Calculated properties

lithium oxide (Li2O2) in C2/m, interstitial hydrogen (H_i) / r2SCAN with HSE06 band edges (remark: further charges may be stable) / emission width at 300 K (electron capture at charge 0) 0.80 eV